Formula  Space group  System  Theory  Result  measured
Cu2GeTe3  Imm2  -1.5% uniaxial strain along [001]  DFT-r2SCAN  lowest optical phonon at the zone centre (negative if imaginary) 48.48 cm⁻¹  -
SnWO4(010) [Pnna] on a ZnO(11-20) [P63mc] substrate  -  -  r²SCAN+rVV10 with HSE06 band edges  valence offset (film less substrate) 0.847 eV; conduction offset (film less substrate) 0.103 eV  -
zircon-type HoAsO4(100) slab  -  -  DFT-r2SCAN  surface energy 0.74 J/m²  -
monoclinic ordered Zr0.5Ti0.5Br2  Cm, No. 8  -  r²SCAN+U+rVV10  net magnetic moment 0.00 μB per atom  -
orthorhombic V2ZnO6  Amm2, No. 38  -  DFT-r2SCAN  lowest optical phonon at the zone centre (negative if imaginary) 47.07 cm⁻¹; mean electronic relative permittivity 3.796; long-wavelength refractive index (mean over directions) 1.948  -
SrOs2O6  P-31m  -  SevenNet-l3i5 (machine-learned potential)  volume 14.4 Å³ per atom  -
monoclinic NiWB  C2/m, No. 12  -  DFT-r2SCAN  volume 10.2 Å³ per atom  -
monoclinic SrSnP2O8  C2/m, No. 12  -  DFT-r2SCAN  shear modulus 46.9 GPa; Young's modulus 116 GPa; Poisson ratio 0.24; density 4.12 g/cm³; hydrostatic bulk modulus 64.0 GPa; universal anisotropy index 0.91  SrSnP2O8 (C2/c): density 4.146 g/cm³ (single crystal, 298 K, X-ray density, single-crystal X-ray diffraction)
monoclinic ordered CaI1.5Cl0.5  C2/m, No. 12  -  r²SCAN shifted to the HSE06 gap with spin–orbit coupling  onset of direct absorption at 1 per μm 5.02 eV; calculated onset above band gap 0.53 eV; onset of direct absorption at 10 per μm 5.32 eV; direct absorption at 589 nm 0.00 per μm; efficiency of an ideal solar cell 0.5 μm thick by direct absorption 0.0 %  -
monoclinic Y6Ge2C  P21/c, No. 14  -  DFT-r2SCAN  nearest neighbours (Y–C) 2.46 Å; nearest neighbours (Y–Ge) 2.91 Å  -
R-3m LiCoO2(10-14) on I4/mmm SnF4(001)  -  -  r²SCAN+rVV10 with HSE06 band edges  valence offset (film less substrate) 3.58 eV; conduction offset (film less substrate) 2.29 eV  -
CsAg2GaF6  R-3  -  r²SCAN with spin–orbit coupling  r2SCAN gap with the coupling 2.71 eV  -